{"formula": "BaAg2SnS4", "sg": "I222, no. 23", "xc": "DFT-r2SCAN", "mean Bader charge (Ag) [e]": 0.37, "mean Bader charge (Ba) [e]": 1.55, "mean Bader charge (Sn) [e]": 1.59, "mean Bader charge (S) [e]": -0.97}